DFT (r2SCAN) predicts that ScInO [R$\bar{3}$m] has a N(E$_{F}$) of 0.44 per eV per atom.
DFT (r2SCAN) predicts that BaAgGe [Pmma] has a N(E$_{F}$) of 0.30 per eV per atom.
DFT (r2SCAN) predicts that TaCrPt6 [P4/mmm] has a N(E$_{F}$) of 0.62 per eV per atom.
DFT (r2SCAN) predicts that AgAu$_{10}$Ga$_{2}$ [Fmmm] has a N(E$_{F}$) of 0.27 per eV per atom.